YBO3 [Cmcm] by r2SCAN meta-GGA -> magnetic moment per atom 0.00 μ_B/atom
Cs6CdS4 [P6_3mc] by r2SCAN+rVV10 -> Bader volume averaged over Cs sites 38.0 Å³, Bader volume averaged over Cd sites 20.0 Å³, Bader volume averaged over S sites 37.4 Å³